Computed values

Fe5CoIr6 (C2/m, No. 12) was studied in r²SCAN, where its principal EFG component Vzz at the Co site equals 2.31 ×10²¹ V/m², its abs(CQ) for Co equals 23.5 MHz and its highest zero-field quadrupole resonance frequency of the Co nuclei equals 5.02 MHz.
Within r²SCAN, BaSrCuGeSi2 (Fmmm) is found to have a principal EFG component Vzz at the Ge site of 5.67 ×10²¹ V/m², a η of the EFG at Ge of 0.85, an abs(CQ) for Ge of 26.9 MHz, a highest zero-field quadrupole resonance frequency of the Ge nuclei of 4.20 MHz, a principal EFG component Vzz at the Si site of 2.17 ×10²¹ V/m² and a η of the EFG at Si of 0.90.